DFT results

## Ca2Ga3Ge (space group Pmm2)
DFT (r2SCAN) results
density of states at the Fermi energy: 0.25 per eV per atom

## BaPd2Bi2 (space group P21/m, #11)
r²SCAN+rVV10 results
density of states at the Fermi energy: 0.48 per eV per atom

## PrCu2Ge2 (space group I4/mmm, #139)
DFT (r2SCAN) results
density of states at the Fermi energy: 0.25 per eV per atom

## Pd4Pt2Cu3 (space group C2/m)
DFT (r2SCAN) results
density of states at the Fermi energy: 1.16 per eV per atom

## Ca2MgPd4Sn3 (space group P-4m2, #115)
DFT (r2SCAN) results
density of states at the Fermi energy: 0.50 per eV per atom

## Mg2RuB6 (space group Pbam, #55)
DFT (r2SCAN) results
density of states at the Fermi energy: 0.24 per eV per atom

## Pd7GaAs2 (space group I4/mmm)
DFT (r2SCAN) results
density of states at the Fermi energy: 0.29 per eV per atom

## Mg5Rh2 (space group Ibam, #72)
DFT (r2SCAN) results
density of states at the Fermi energy: 0.37 per eV per atom

## Hf4Co3Ru (space group I4/mmm, #139)
DFT (r2SCAN) results
density of states at the Fermi energy: 0.43 per eV per atom

## Zr2Cu2Au (space group P4/mbm, #127)
DFT (r2SCAN) results
density of states at the Fermi energy: 0.91 per eV per atom

## U2Mo3Si4 (space group P21/c, #14)
DFT (r2SCAN) results
density of states at the Fermi energy: 0.64 per eV per atom

## Ba2SbS3 (space group Immm)
r²SCAN+rVV10 results
density of states at the Fermi energy: 0.18 per eV per atom

## Pt8Zn2Ge (space group C2/m, #12)
DFT (r2SCAN) results
density of states at the Fermi energy: 0.57 per eV per atom

## YPt4Ga2Al (space group R-3m, #166)
DFT (r2SCAN) results
density of states at the Fermi energy: 0.22 per eV per atom

## Ba3Au4Al4 (space group I-43m, #217)
DFT (r2SCAN) results
density of states at the Fermi energy: 1.09 per eV per atom

## NbS2 (space group R-3m, #166)
r²SCAN+rVV10 results
density of states at the Fermi energy: 0.64 per eV per atom